Computed values

At the r2SCAN level, Mo3RhPt2 (space group P3m1) shows a ρ of 14.12 g/cm³, an average nearest-neighbour interatomic distance of 2.697 angstrom, an a-axis lattice constant of 2.754 angstrom, a cell length c of 13.99 angstrom and an average Mo-site bond length (12 nearest neighbors) of 2.801 angstrom.

According to r²SCAN+rVV10, a-Ti13.1Al12.4Hf9.9O64.6 (remark: a learned potential made the glass) has a mass density of 5.530 g/cm³, a Young's modulus of elasticity of 144.476 GPa, an average cation coordination number of 5.545, an average bond distance of 1.963 angstrom and a formation energy per atom (E_form) of -3.397 eV per atom.

At the r2SCAN level, tungsten-aluminum-titanium metallic glass (62 at.% W, 21 at.% Al and 17 at.% Ti) (remark: a learned potential made the glass) shows a mass density of 13.140 g/cm³, an average coordination number Z of 12.657, an average bond distance of 2.851 angstrom and a formation energy per atom (E_form) of 0.173 eV per atom.

According to r²SCAN+rVV10, a-HZO (Zr:Hf = 67:33) (remark: a learned potential made the glass) has a mass density of 6.859 g/cm³, a Young's modulus of elasticity of 139.741 GPa, an average cation coordination number of 6.525, an average bond distance of 2.124 angstrom and a formation energy per atom (E_form) of -3.682 eV per atom.

According to PBEsol, Cr3B4 (space group Immm) has a ρ of 6.08 g/cm³, an energy above the lowest-energy combination of other phases of 20 meV per atom and an electronic DOS g(EF) of 0.66 per eV per atom. Experimentally, Cr3B4 (Immm) has a density of 5.8 g/cm³ (orthorhombic, D7b type, calculated from lattice constants).

According to r²SCAN+U, Ra2CuHgO4 (space group P4/mmm) has a ρ of 8.40 g/cm³ and a heat of formation with spin-orbit effects included of -1.798 eV per atom.

At the r2SCAN level, Ba4SrO5 (space group I4/m) shows a ρ of 5.82 g/cm³, an energy above the lowest-energy combination of other phases of 15 meV per atom and a cohesive energy (E_coh) of 5.20 eV per atom.

At the r2SCAN level, La3CI6 (space group P-1) shows a ρ of 4.19 g/cm³, an energy above the lowest-energy combination of other phases of 51 meV per atom and a cohesive energy (E_coh) of 4.23 eV per atom.

According to r2SCAN, Nb6AuIn (space group Pm-3) has a ρ of 9.93 g/cm³, an energy above the lowest-energy combination of other phases of 34 meV per atom, a cohesive energy (E_coh) of 5.63 eV per atom and an electronic DOS g(EF) of 1.50 per eV per atom.

At the r2SCAN level, La2MgPd3Sb4 (space group P-4m2) shows a ρ of 7.76 g/cm³.

According to r2SCAN, ZrWO5 (space group P21/c) has a ρ of 6.55 g/cm³, an energy above the lowest-energy combination of other phases of 16 meV per atom and a cohesive energy (E_coh) of 6.89 eV per atom.

At the r2SCAN level, Ni13In9 (space group C2/m) shows a ρ of 9.35 g/cm³, an energy above the lowest-energy combination of other phases of 56 meV per atom, a cohesive energy (E_coh) of 3.86 eV per atom and an electronic DOS g(EF) of 0.52 per eV per atom.

According to r²SCAN+rVV10, amorphous germanium-tellurium-selenium (22 at.% Ge, 23 at.% Te and 55 at.% Se) (remark: a learned potential made the glass) has a mass density of 4.56 g/cm³.

According to r²SCAN+rVV10, a-Zn23Si12.3Sn5.7O59 (remark: a learned potential made the glass) has a mass density of 4.62 g/cm³.

According to r2SCAN, RbCdZrF7 (space group Cmcm) has a ρ of 4.35 g/cm³.

According to r2SCAN, tungsten-nickel-titanium-aluminum metallic glass (59 at.% W, 25 at.% Ni, 9 at.% Ti and 7 at.% Al) (remark: a learned potential made the glass) has a mass density of 14.546 g/cm³, an average coordination number Z of 12.543, an average bond distance of 2.771 angstrom and a formation energy per atom (E_form) of 0.174 eV per atom.